r²SCAN gives Ce3Rh4 [R-3] a volume of the unit cell (hexagonal axes, Z = 6) of 826.6 Å³.
PBEsol predicts that Pt [#225] has a unit cell volume of 60.49 Å³ and a number of atoms in the cell of 4.
r²SCAN predicts that ZrTeH₂ [#160] has a unit cell volume (hexagonal axes, Z = 3) of 170.8 Å³.
r²SCAN+rVV10 gives NiPo₂ [#164] a unit-cell volume of 75.69 Å³ and a number of atoms in the cell of 3.
r²SCAN+SOC predicts that Mg3Cu2In [P4/mmm] has a volume of the unit cell (6 atoms) of 106.2 Å³ and a volume per atom of 17.69 Å³.
PBEsol gives PtNiAl₂ [#221] a unit cell volume (Z = 4) of 208.8 Å³.
r²SCAN+rVV10 gives Rb₃AuSi₄ [#59] a unit-cell volume (Z = 2) of 498.2 Å³ and a volume per atom of 31.14 Å³.
r²SCAN predicts that KTlHfF₆ [#149] has a unit cell volume of 179.0 Å³ and a number of formula units Z of 1.
PET-OMat-S (machine-learned potential) predicts that fcc In has a conventional cell volume of 110.1 Å³ and a number of atoms in the cell of 4.
r²SCAN predicts that BaGa₂SiSe₆ [#1] has a unit cell volume (10 atoms) of 269.3 Å³.
r²SCAN predicts that Fe₈Co₂GaSn [#139] has a unit cell volume (24 atoms) of 300.5 Å³.
PBEsol predicts that In₄GaAsSb₄ [#119] has a cell volume of 641.9 Å³ and a number of formula units Z of 2.
rMS-RPBEl predicts that SrAu₃Ga₂ [#191] has a volume of the conventional unit cell of 123.6 Å³ and a number of formula units Z of 1.
PBEsol predicts that BaZn₂AgSi [#107] has a cell volume of 209.0 Å³ and a number of formula units Z of 2.
SevenNet-l3i5 (machine-learned potential) gives Na₂KIrF₆ [#225] a cell volume (40 atoms) of 713.9 Å³.
PET-OMat-S (machine-learned potential) predicts that Hf₂CrIn [#123] has a volume of the unit cell (Z = 1) of 77.18 Å³.
PBE gives Cu₂As₂O₇ [#5] (remark: not the ground state) a conventional cell volume of 291.9 Å³ and a number of atoms in the cell of 22.
HSEsol gives Ag7AuCuSn2 [Cm] a volume of the conventional unit cell (Z = 2) of 381.0 Å³.
bond-order (force field) predicts that CdZnTe2 [I-42d] has a volume of the unit cell of 488.4 Å³ and a number of formula units Z of 4.
r²SCAN+rVV10 predicts that La₂CoTiS₅ [#62] has a unit cell volume (36 atoms) of 717.1 Å³ and a volume per atom of 19.92 Å³.
r²SCAN gives MgTaAu₂ [#47] a unit cell volume of 69.37 Å³ and a number of atoms in the cell of 4.
r²SCAN+rVV10 predicts that Ir₃Te₅Se [#157] has a cell volume of 212.6 Å³, a number of formula units Z of 1 and a volume per atom of 23.62 Å³.
r²SCAN predicts that B2 SmTl has a unit cell volume of 56.40 Å³, a number of formula units Z of 1 and a volume per atom of 28.20 Å³.
r²SCAN gives Zr₅Te₃S [#8] a unit cell volume (18 atoms) of 433.7 Å³.
SevenNet-0 (machine-learned potential) gives ZrTiAs2O [C2/m] a unit cell volume (Z = 4) of 369.9 Å³.
r²SCAN+rVV10 gives SrPb₂O₂Br₂ [#12] a cell volume (14 atoms) of 354.3 Å³.
r²SCAN+rVV10 predicts that NiTe₂ [#166] has a unit cell volume (hexagonal axes) of 227.2 Å³, a number of atoms in the cell of 9 and a volume per atom of 25.25 Å³.
r²SCAN+rVV10 gives TiAgNiAl [#216] a unit cell volume of 229.2 Å³ and a number of atoms in the cell of 16.
r²SCAN predicts that KBa₁₂Sr₃Ir₈Ta₈O₄₈ [#216] has a cell volume V (Z = 4) of 4214 Å³ and a volume per atom of 13.17 Å³.
LDA predicts that α-MgCl₂ [#166] has a unit cell volume (hexagonal axes, 9 atoms) of 188.4 Å³.
r²SCAN predicts that ZnTa₃S₆ [#182] has a cell volume V of 361.8 Å³, a number of atoms in the cell of 20 and a volume per atom of 18.09 Å³.
PET-OMATPES (a learned potential that was trained on r²SCAN), at its own relaxed structure and not DFT's predicts that GdRh2 [Fd-3m] has a unit cell volume of 427.0 Å³ and a number of formula units Z of 8.